Simulation summary

formula & space group & functional & linear pressure coefficient of E_g [meV/GPa] & computed band gap volume deformation potential [eV] & computed direct band gap deformation potential ∂E_g,dir/∂ln V [eV] & log-log slope of magnetic moment versus volume & K [GPa] \\
\hline
trigonal NiMgBaF6 & P-31c, no. 163 & r2SCAN+U & 7.2 & -0.50 & -0.52 & -0.01 & 69.0 \\